Computed values

Al8Si (aluminum silicide) in I4/mmm by DFT (r2SCAN) → superconducting gap parameter Δ 0.40 meV, superconducting gap spread 42 %, London penetration length 23 nm, coherence length 470 nm, renormalized Sommerfeld coefficient γ0(1 + λep) 12 mJ/(K² mol of formula units), total density of states at EF (spin up + spin down) 0.37 per eV per atom
intermetallic Hf3In in Pm-3m by DFT (r2SCAN) → superconducting gap parameter Δ 0.023 meV, London penetration length 64 nm, coherence length 2500 nm, renormalized Sommerfeld coefficient γ0(1 + λep) 9.2 mJ/(K² mol of formula units), total density of states at EF (spin up + spin down) 0.71 per eV per atom, unscreened plasma energy ħω_pl 3.6 eV